Calculated properties

Q: What does rVV10 give for Ge$_6$H$_{12}$N$_3$OP [R3m, no. 160]?
A: The unit cell volume (hexagonal axes, 69 atoms) is 918.6 Å³.

Task: estimate the GGA-PBEsol result for ordered Rb$_{0.75}$Na$_{0.25}$ [Fm$\bar{3}$m, no. 225].
Answer: unit-cell volume (16 atoms) 1122 Å³ and volume per atom 70.12 Å³

Task: estimate the PET-MAD-S 1.6 (machine-learned potential) result for Ca$_2$AgAs [Fm$\bar{3}$m, no. 225].
Answer: unit cell volume 384.9 Å³ and number of atoms in the cell 16

Task: estimate the r²SCAN result for SrAu$_2$Al$_2$ [I4/mmm, no. 139].
Answer: volume of the unit cell 214.6 Å³, number of atoms in the cell 10 and volume per atom 21.46 Å³